Calculated properties

| Formula | Symmetry | Case | Method | Remark | Result |
|---|---|---|---|---|---|
| ZnAl2GeN4 | I-42m | C on N's site | r²SCAN with HSE06 band edges | - | zero-phonon line for electron capture in charge state 0 2.33 eV; lattice relaxation energy for electron capture by the 0 charge state 0.53 eV; average vibrational quantum for electron capture by a centre of charge 0 71 meV; lower limit on the Huang–Rhys factor for electron capture by a center of charge 0 7.4; classical barrier height Eb for radiationless electron capture at defect charge 0 1.55 eV; PL peak position for radiative electron capture by the 0 charge state 1.81 eV |
| monoclinic LaNbO4 | - | lanthanum-site cerium | r²SCAN with HSE06 band edges | - | zero-phonon line energy E_ZPL for capture of a hole by the defect with charge 0 2.80 eV; Franck-Condon shift dFC for capture of a hole by a center of charge 0 0.70 eV; mean phonon energy of the q → q + 1 hole-capture transition with q = 0 72 meV; Huang–Rhys factor S (lower bound, hole capture, q = 0) 9.7; classical hole capture barrier (q = 0) 1.56 eV; free-to-bound emission peak (radiative hole capture, initial q = 0) 2.09 eV |
| Hf7ZrO16 | P1 | Nb on Hf's site, site 1a at 0.02 0.02 0.5 | r²SCAN with HSE06 band edges | - | zero-phonon line energy E_ZPL for capture of a hole by the defect with charge 0 3.75 eV; Franck-Condon shift dFC for capture of a hole by a center of charge 0 0.92 eV; mean phonon energy of the q → q + 1 hole-capture transition with q = 0 74 meV; Huang–Rhys factor S (lower bound, hole capture, q = 0) 12.5; free-to-bound emission peak (radiative hole capture, initial q = 0) 2.84 eV |
| hexagonal diamond Si | - | silicon self-interstitial | r²SCAN with HSE06 band edges | further charges may be stable | zero-phonon line for electron capture in charge state +2 0.63 eV; lattice relaxation energy for electron capture by the +2 charge state 0.04 eV; PL peak position for radiative electron capture by the +2 charge state 0.59 eV; free-to-bound emission linewidth at 300 K (electron capture in charge state +2) 0.11 eV |
| marcasite FeS2 | Pnnm | sulfur-site fluorine | r²SCAN with HSE06 band edges | - | zero-phonon line energy E_ZPL for capture of a hole by the defect with charge -1 1.39 eV; Franck-Condon shift dFC for capture of a hole by a center of charge -1 0.22 eV; mean phonon energy of the q → q + 1 hole-capture transition with q = -1 39 meV; Huang–Rhys factor S (lower bound, hole capture, q = -1) 5.6; classical hole capture barrier (q = -1) 1.56 eV; free-to-bound emission peak (radiative hole capture, initial q = -1) 1.17 eV |
| Mg2SnGeP4 | I-4 | Sb on Ge's site | r²SCAN with HSE06 band edges | - | zero-phonon line energy E_ZPL for capture of a hole by the defect with charge 0 1.63 eV; Franck-Condon shift dFC for capture of a hole by a center of charge 0 0.24 eV; mean phonon energy of the q → q + 1 hole-capture transition with q = 0 34 meV; Huang–Rhys factor S (lower bound, hole capture, q = 0) 6.9; classical hole capture barrier (q = 0) 2.03 eV; free-to-bound emission peak (radiative hole capture, initial q = 0) 1.39 eV |
| BaSi4O9 | P-6c2 | interstitial H | r²SCAN with HSE06 band edges | - | zero-phonon line energy E_ZPL for capture of a hole by the defect with charge -1 3.64 eV |
| monoclinic Cd2Si2AsP3 | C2 | cadmium-site chromium | r²SCAN with HSE06 band edges | - | zero-phonon line energy E_ZPL for capture of a hole by the defect with charge -1 1.47 eV; Franck-Condon shift dFC for capture of a hole by a center of charge -1 0.11 eV; free-to-bound emission peak (radiative hole capture, initial q = -1) 1.35 eV; emission FWHM at 300 K for hole capture in charge state -1 0.18 eV |